Calculated properties

r²SCAN gives K2Tl4O7 (potassium thallium oxide) [P-31m] a 3p-projected electron count per K site in the occupied bands of 6.0, a potassium 3p band centre (filled states only, valence band top at zero) of -12.65 eV, a 6s-projected electron count per Tl site in the occupied bands of 0.8, a thallium 6s band centre (filled states only, valence band top at zero) of -4.97 eV, a 6p-projected electron count per Tl site in the occupied bands of 0.8 and a thallium 6p band centre (filled states only, valence band top at zero) of -2.53 eV.

r2SCAN+rVV10 predicts that Ba2LaYS4 (barium lanthanum yttrium sulfide) [P2/m] has a 3p-projected electron count per S site in the occupied bands of 5.0 and a centroid of the occupied S 3p PDOS (EF = 0) of -4.41 eV.

r²SCAN predicts that intermetallic Nb6FePd [I4/mmm] has a 4d-projected electron count per Nb site in the occupied bands of 4.2, a centroid of the occupied Nb 4d PDOS (EF = 0) of -2.00 eV, a 3d-projected electron count per Fe site in the occupied bands of 6.7, a centroid of the occupied Fe 3d PDOS (EF = 0) of -2.43 eV, a 4d-projected electron count per Pd site in the occupied bands of 9.1 and a centroid of the occupied Pd 4d PDOS (EF = 0) of -4.06 eV.

r2SCAN+rVV10 gives C30H34N8O8 [P-1] a 2p-projected electron count per N site in the occupied bands of 3.4 and a nitrogen 2p band centre (filled states only, valence band top at zero) of -4.24 eV.